DFT results

At the HSE06 hybrid DFT level, AgAlGeSe4 (I-4) (carriers: electrons) shows an electron mass in HSE06, in the lightest direction of 0.41 mₑ, an electron mass in HSE06, in the heaviest direction of 0.51 mₑ, an assured density-of-states mass of the electrons in HSE06 of 0.25 mₑ, a complexity factor of the electrons in HSE06 of 1.6, an assured complexity factor of the electrons in HSE06 of 1 and a least vertical distance from the electrons' band to the next, near its edge, in HSE06 of 1.09 eV.